## half-Heusler TiPtGe [F-43m], As on Ge's site, in the growth that favours it most
r²SCAN with HSE06 band edges results
remark: further charges may be stable
E_form (E_F at midgap): 0.13 eV

## rhombohedral CsPrS2 [R-3m, #166], praseodymium vacancy (VPr), at the allowed chemical potentials that minimize its formation energy
r²SCAN+rVV10 with HSE06 band edges results
remark: further charges may be stable
E_form (E_F at midgap): 3.22 eV